Calculated properties

According to DFT-PBEsol, NaHgSbTe$_{4}$ (space group I$\bar{4}$, no. 82) has a unit cell volume (Z = 2) of 527.6 Å³ and a volume per atom of 37.69 Å³. At the rev-vdW-DF2 level, GaB$_{2}$N$_{2}$As (space group Fmm2, no. 42) shows a volume of the unit cell (Z = 4) of 297.4 Å³. At the r2SCAN0 level, chalcopyrite AgAlTe$_{2}$ shows a volume of the conventional unit cell of 488.0 Å³ and a number of atoms in the cell of 16. According to r2SCAN+rVV10, CaIn2Bi3 (space group C2/c) has a conventional cell volume of 698.2 Å³ and a number of atoms in the cell of 24. According to HISS, ordered ScAgAl$_{0.25}$In$_{0.75}$ (space group Imm2, no. 44) has a volume of the conventional unit cell of 492.6 Å³, a number of atoms in the cell of 24 and a volume per atom of 20.52 Å³. At the hybrid DFT (HSE06) level, ZnIn$_{4}$P$_{4}$S (space group R3m, no. 160) shows a cell volume V (hexagonal axes) of 742.1 Å³, a number of formula units Z of 3 and a volume per atom of 24.74 Å³. At the DFT-PBE level, CoCuSi2 (space group Pmn21) shows a cell volume V of 100.5 Å³ and a number of atoms in the cell of 8. At the SevenNet-l3i5 (machine-learned potential) level, Sb$_{2}$GaAs$_{3}$ (space group P3m1, no. 156) shows a unit-cell volume of 390.6 Å³ and a number of atoms in the cell of 12. According to hybrid DFT (HSE06), Li$_{4}$Cu$_{2}$AlSn$_{2}$BS$_{10}$ (space group P222$_{1}$, no. 17) has a volume of the unit cell of 778.0 Å³ and a number of formula units Z of 2. At the r2SCAN+SOC level, CsTlI2 (space group R3m, no. 160) shows a unit-cell volume (hexagonal axes) of 605.3 Å³ and a number of atoms in the cell of 12. At the PET-MAD-S 1.6 (machine-learned potential) level, IrO$_{2}$ (space group P4$_{2}$/mnm, no. 136) shows a unit cell volume of 63.86 Å³ and a number of atoms in the cell of 6. At the MACE-MPA-0 (machine-learned potential) level, MnPd$_{2}$ (space group Cmcm, no. 63) (remark: not the ground state) shows a cell volume of 184.8 Å³ and a number of atoms in the cell of 12. At the hybrid DFT (HSE06) level, Zn2HgSeTe2 (space group Cm) shows a unit-cell volume of 346.5 Å³ and a number of formula units Z of 2. According to DFT-PBEsol, SrCaPb$_{2}$O$_{6}$ (space group P4/mmm, no. 123) has a conventional cell volume of 149.7 Å³ and a number of formula units Z of 1. At the r2SCAN+rVV10 level, ordered Hg$_{0.25}$Zn$_{0.75}$S (space group Pmn2$_{1}$, no. 31) shows a unit cell volume of 331.5 Å³ and a number of atoms in the cell of 16. According to DFT (r2SCAN), WO$_{2}$ (space group P6$_{3}$/mmc, no. 194) has a unit cell volume of 71.76 Å³ and a number of atoms in the cell of 6. At the PET-OMat-S+D3(BJ) (machine-learned potential) level, K$_{4}$CdAsP (space group R3m, no. 160) shows a volume of the conventional unit cell (hexagonal axes) of 756.2 Å³ and a number of formula units Z of 3. At the r2SCAN+rVV10 level, Ra$_{4}$Pd (space group P2/m, no. 10) shows a unit-cell volume of 289.3 Å³ and a number of formula units Z of 1. At the DFT-PBEsol level, WCu3 (space group P4/mmm) shows a unit cell volume (4 atoms) of 50.06 Å³ and a volume per atom of 12.51 Å³. At the MACE-MPA-0 (machine-learned potential) level, Zr4NiSi (space group I422) shows a conventional cell volume of 227.4 Å³ and a number of atoms in the cell of 12. At the DFT-PBEsol level, hübnerite (manganese tungstate) shows a unit cell volume of 134.7 Å³ and a number of atoms in the cell of 12. At the DFT-PBEsol level, CsAlTe$_{2}$ (space group C2/c, no. 15) shows a cell volume of 630.0 Å³ and a number of atoms in the cell of 16. At the DFT (r2SCAN) level, Cs$_{4}$Mo$_{3}$O$_{10}$(OH)$_{2}$ (space group P$\bar{1}$, no. 2) shows a volume of the conventional unit cell of 842.5 Å³ and a number of atoms in the cell of 42. According to PET-MAD-S 1.6 (machine-learned potential), TaSiC$_{2}$ (space group P3m1, no. 156) has a unit cell volume of 147.0 Å³ and a number of formula units Z of 3.